{"compound": "Mg8CuAu2", "space_group": "Immm", "method": "DFT-r2SCAN", "electrons per atom (filled shells, Cu 3d)": 9.9, "band centre from the Fermi level (filled shells, Cu 3d) [eV]": -3.08, "electrons per atom (filled shells, Au 5d)": 9.8, "band centre from the Fermi level (filled shells, Au 5d) [eV]": -5.31}
{"compound": "Pd2HfIn", "space_group": "P4/mmm", "method": "DFT-r2SCAN", "electrons per atom (filled shells, In 5p)": 2.2, "band centre from the Fermi level (filled shells, In 5p) [eV]": -3.25}
{"compound": "Ca2Ir3Ga9", "space_group": "C2/c", "method": "DFT-r2SCAN", "electrons per atom (filled shells, Ir 5d)": 8.1, "band centre from the Fermi level (filled shells, Ir 5d) [eV]": -3.00, "electrons per atom (filled shells, Ga 4s)": 1.1, "band centre from the Fermi level (filled shells, Ga 4s) [eV]": -6.76, "electrons per atom (filled shells, Ga 4p)": 2.2, "band centre from the Fermi level (filled shells, Ga 4p) [eV]": -3.80}
{"compound": "Cr2AsO6", "space_group": "P42/mnm", "method": "r2SCAN+U", "electrons per atom (filled shells, O 2p)": 4.9, "band centre from the Fermi level (filled shells, O 2p) [eV]": -4.01}
{"compound": "Pa2S3", "space_group": "Pnma", "method": "DFT-r2SCAN", "electrons per atom (filled shells, Pa 6d)": 2.6, "electrons per atom (filled shells, Pa 5f)": 1.8, "band centre from the Fermi level (filled shells, Pa 5f) [eV]": -1.30, "electrons per atom (filled shells, S 3p)": 4.3, "band centre from the Fermi level (filled shells, S 3p) [eV]": -4.67}
{"compound": "Sr2Pd4BiSb3", "space_group": "P-4m2", "method": "DFT-r2SCAN", "electrons per atom (filled shells, Pd 4d)": 9.4, "band centre from the Fermi level (filled shells, Pd 4d) [eV]": -3.20, "electrons per atom (filled shells, Bi 6s)": 1.8, "band centre from the Fermi level (filled shells, Bi 6s) [eV]": -11.12, "electrons per atom (filled shells, Bi 6p)": 3.4, "band centre from the Fermi level (filled shells, Bi 6p) [eV]": -3.37}
{"compound": "Hf2TiIr3", "space_group": "Immm", "method": "DFT-r2SCAN", "electrons per atom (filled shells, Hf 5d)": 3.0, "band centre from the Fermi level (filled shells, Hf 5d) [eV]": -2.86, "electrons per atom (filled shells, Ti 3d)": 2.8, "band centre from the Fermi level (filled shells, Ti 3d) [eV]": -3.00, "electrons per atom (filled shells, Ir 5d)": 8.0, "band centre from the Fermi level (filled shells, Ir 5d) [eV]": -3.25}
{"compound": "Fe6GaGe", "space_group": "P-6m2", "method": "DFT-r2SCAN", "electrons per atom (filled shells, Ge 4s)": 1.5, "band centre from the Fermi level (filled shells, Ge 4s) [eV]": -9.82, "electrons per atom (filled shells, Ge 4p)": 3.3, "band centre from the Fermi level (filled shells, Ge 4p) [eV]": -4.40}
{"compound": "ScMo2Al", "space_group": "P4mm", "method": "DFT-r2SCAN", "electrons per atom (filled shells, Sc 3d)": 1.9, "band centre from the Fermi level (filled shells, Sc 3d) [eV]": -1.72, "electrons per atom (filled shells, Mo 4d)": 5.3, "band centre from the Fermi level (filled shells, Mo 4d) [eV]": -2.24, "electrons per atom (filled shells, Al 3p)": 2.3, "band centre from the Fermi level (filled shells, Al 3p) [eV]": -2.78}
{"compound": "SrAc2Se4", "space_group": "I-42d", "method": "r2SCAN+rVV10", "electrons per atom (filled shells, Ac 6d)": 1.9, "electrons per atom (filled shells, Ac 5f)": 0.5, "band centre from the valence band top (filled shells, Ac 5f) [eV]": -2.59, "electrons per atom (filled shells, Se 4p)": 4.8, "band centre from the valence band top (filled shells, Se 4p) [eV]": -1.67}
{"compound": "BaCaAg", "space_group": "I4mm", "method": "DFT-r2SCAN", "electrons per atom (filled shells, Ba 5p)": 6.0, "band centre from the Fermi level (filled shells, Ba 5p) [eV]": -14.45, "electrons per atom (filled shells, Ag 4d)": 9.9, "band centre from the Fermi level (filled shells, Ag 4d) [eV]": -4.92}
{"compound": "NiRhBO5", "space_group": "P-1", "method": "r2SCAN+U", "electrons per atom (filled shells, O 2p)": 4.9, "band centre from the Fermi level (filled shells, O 2p) [eV]": -3.95}
{"compound": "Zn3B7O13F", "space_group": "R3c", "method": "DFT-r2SCAN", "electrons per atom (filled shells, F 2p)": 5.8, "band centre from the valence band top (filled shells, F 2p) [eV]": -3.31}
{"compound": "Sc3Se", "space_group": "Cmcm", "method": "DFT-r2SCAN", "electrons per atom (filled shells, Sc 3d)": 2.0, "band centre from the Fermi level (filled shells, Sc 3d) [eV]": -1.24, "electrons per atom (filled shells, Se 4p)": 4.6, "band centre from the Fermi level (filled shells, Se 4p) [eV]": -5.23}
{"compound": "alpha-hafnium nitride bromide", "method": "r2SCAN+rVV10", "electrons per atom (filled shells, Hf 5d)": 2.0, "band centre from the valence band top (filled shells, Hf 5d) [eV]": -3.40, "electrons per atom (filled shells, N 2p)": 4.2, "band centre from the valence band top (filled shells, N 2p) [eV]": -2.83, "electrons per atom (filled shells, Br 4p)": 5.3, "band centre from the valence band top (filled shells, Br 4p) [eV]": -2.57}
{"compound": "C14H14CuN2O6", "space_group": "P-1", "method": "r2SCAN+rVV10", "electrons per atom (filled shells, C 2p)": 2.5, "band centre from the valence band top (filled shells, C 2p) [eV]": -5.96, "electrons per atom (filled shells, O 2p)": 4.7, "band centre from the valence band top (filled shells, O 2p) [eV]": -4.55}
{"compound": "Pt3InGa2", "space_group": "P21/m", "method": "DFT-r2SCAN", "electrons per atom (filled shells, Ga 4s)": 1.2, "band centre from the Fermi level (filled shells, Ga 4s) [eV]": -6.97, "electrons per atom (filled shells, Ga 4p)": 2.0, "band centre from the Fermi level (filled shells, Ga 4p) [eV]": -4.28}
{"compound": "Ni3Ge", "space_group": "P63/mmc", "method": "DFT-r2SCAN", "electrons per atom (filled shells, Ni 3d)": 8.9, "band centre from the Fermi level (filled shells, Ni 3d) [eV]": -1.99, "electrons per atom (filled shells, Ge 4s)": 1.5, "band centre from the Fermi level (filled shells, Ge 4s) [eV]": -10.04, "electrons per atom (filled shells, Ge 4p)": 3.1, "band centre from the Fermi level (filled shells, Ge 4p) [eV]": -4.92}
{"compound": "Y2Cu2Bi", "space_group": "P4/mbm", "method": "DFT-r2SCAN", "electrons per atom (filled shells, Y 4d)": 2.1, "band centre from the Fermi level (filled shells, Y 4d) [eV]": -2.15, "electrons per atom (filled shells, Cu 3d)": 9.7, "band centre from the Fermi level (filled shells, Cu 3d) [eV]": -3.32, "electrons per atom (filled shells, Bi 6s)": 1.7, "band centre from the Fermi level (filled shells, Bi 6s) [eV]": -11.46}
{"compound": "CoNi9Ga2", "space_group": "P4/mmm", "method": "DFT-r2SCAN", "electrons per atom (filled shells, Ga 4p)": 2.6, "band centre from the Fermi level (filled shells, Ga 4p) [eV]": -4.44}
{"compound": "Y2AsP", "space_group": "R-3m", "method": "DFT-r2SCAN", "electrons per atom (filled shells, Y 4d)": 1.9, "electrons per atom (filled shells, As 4s)": 1.5, "band centre from the Fermi level (filled shells, As 4s) [eV]": -10.27, "electrons per atom (filled shells, As 4p)": 4.0, "band centre from the Fermi level (filled shells, As 4p) [eV]": -2.14, "electrons per atom (filled shells, P 3p)": 4.0}
{"compound": "La6CoIrPt2", "space_group": "R3", "method": "DFT-r2SCAN", "electrons per atom (filled shells, Ir 5d)": 8.0, "band centre from the Fermi level (filled shells, Ir 5d) [eV]": -2.74, "electrons per atom (filled shells, Pt 5d)": 8.9, "band centre from the Fermi level (filled shells, Pt 5d) [eV]": -3.73}
{"compound": "YSc2Ag3", "space_group": "P4/mmm", "method": "DFT-r2SCAN", "electrons per atom (filled shells, Y 4d)": 2.2, "band centre from the Fermi level (filled shells, Y 4d) [eV]": -1.92, "electrons per atom (filled shells, Sc 3d)": 1.8, "band centre from the Fermi level (filled shells, Sc 3d) [eV]": -1.75, "electrons per atom (filled shells, Ag 4d)": 9.7, "band centre from the Fermi level (filled shells, Ag 4d) [eV]": -5.33}
{"compound": "GdSiTe3", "space_group": "R-3", "method": "r2SCAN+rVV10", "electrons per atom (filled shells, Te 5p)": 4.4, "band centre from the valence band top (filled shells, Te 5p) [eV]": -1.71}